DFT-PBEsol predicts that ordered Al0.5InGa0.5O3 (P-6m2) (on the lattice of ScIn2GaO6) has a lowest zone-center optical phonon frequency (negative if imaginary) of 82.14 cm-1.
DFT-r2SCAN predicts that TaPd2Al (P4/mmm) (-1% biaxial strain in the (001) plane) has a lowest zone-center optical phonon frequency (negative if imaginary) of 115.0 cm-1.
DFT-PBEsol gives TaNbCo2Si2 (P-4m2) (-1.5% biaxial strain in the (001) plane) a lowest zone-center optical phonon frequency (negative if imaginary) of 151.6 cm-1.
SevenNet-0 (machine-learned potential) gives Rb2KIrO6 (Fm-3m) a lowest zone-center optical phonon frequency (negative if imaginary) of -81.52 cm-1.
DFT-PBEsol gives MgLaSn (I4/mmm) a lowest zone-center optical phonon frequency (negative if imaginary) of 62.16 cm-1.
AM05 gives CsLiTeO4 (F-43m) a lowest zone-center optical phonon frequency (negative if imaginary) of -97.34 cm-1, an ε_∞ (isotropic average) of 2.445, an isotropically averaged refractive index n(λ → ∞) of 1.564 and a birefringence Δn (n_e − n_o) of 0.000.
PET-MAD-S 1.6+D3(BJ) (machine-learned potential) predicts that ZrSn2S3Se3 (P3m1) has a lowest zone-center optical phonon frequency (negative if imaginary) of 19.72 cm-1.
DFT-HSE06 predicts that YAu2Si2 (I4/mmm) (+2.25% shear strain between [110] and [001]) has a lowest zone-center optical phonon frequency (negative if imaginary) of 49.63 cm-1.
PET-OMAD-S (machine-learned potential) predicts that V2Ru3Zn (P4/mmm) (-2.4% uniaxial strain along [001], other dimensions held) has a lowest zone-center optical phonon frequency (negative if imaginary) of 118.9 cm-1.
MACE-MPA-0 (machine-learned potential) gives ordered Al0.5Ga1.5Te3 (R-3) a lowest zone-center optical phonon frequency (negative if imaginary) of 38.16 cm-1.
DFT-r2SCAN predicts that La2Rh3Ge (R-3m) (-3% biaxial strain in the (0001) plane) has a lowest zone-center optical phonon frequency (negative if imaginary) of 66.21 cm-1.
DFT-r2SCAN gives Na3VO4 (I-42m) a lowest zone-center optical phonon frequency (negative if imaginary) of 136.4 cm-1, an ε_∞ (isotropic average) of 2.564, an isotropically averaged refractive index n(λ → ∞) of 1.601 and a birefringence Δn (n_e − n_o) of -0.001.
DFT-PBEsol gives ScBiSbInO6 (R3) a lowest zone-center optical phonon frequency (negative if imaginary) of 82.44 cm-1, an ε_∞ (isotropic average) of 5.599, an isotropically averaged refractive index n(λ → ∞) of 2.366 and a birefringence Δn (n_e − n_o) of -0.112.
DFT-r2SCAN gives MnFeNiGa (F-43m) a lowest zone-center optical phonon frequency (negative if imaginary) of 217.5 cm-1.
DFT-HSE06 gives Cd2HgSeTe2 (Cm) a lowest zone-center optical phonon frequency (negative if imaginary) of 30.08 cm-1.
PET-OMat-S (machine-learned potential) predicts that ZrVCu2Ge4 (P4mm) has a lowest zone-center optical phonon frequency (negative if imaginary) of 91.86 cm-1.